Computed values

CuBaTe₂ (space group P2₁/c) by r²SCANh => magnetic moment 0.00 μB/formula unit
cubic barium plutonate by r2SCAN meta-GGA (remark: other calculations of this phase find no net moment) => magnetic moment 4.0 μB/formula unit
ZrHf₁₅Y₁₆O₅₆ (space group R3̄m) by r2SCAN meta-GGA => magnetic moment 0.00 μB/formula unit
Ni₈Pb₇SiI₈O₄₈ (space group P1) by HSE06 hybrid DFT (remark: the magnetic order is undecided) => magnetic moment 2.00 μB/formula unit
scandium bromide (ScBr₃) (space group R3̄) by r²SCAN+rVV10 => magnetic moment 0.00 μB/formula unit
Y₃EuS₆ (space group P2₁/m) by r2SCAN meta-GGA => magnetic moment 6.19 μB/formula unit
Hf5Sn2 (space group Cmcm) by r2SCAN meta-GGA => magnetic moment 0.00 μB/formula unit
BaKSeCl (space group R3m) by vdW-DF-cx => magnetic moment 0.00 μB/formula unit